First-principles data

With PET-OMAD-S (machine-learned potential), we obtain for CaMg (space group No. 65) an average linear thermal expansion coefficient at 300 K of 23.50 ppm/K, a Grüneisen coefficient at a temperature of 300 K of 1.354, a heat capacity Cp at 300 K of 49.30 J/(mol K) and a standard entropy at 298.15 K of 73.60 J/(mol K).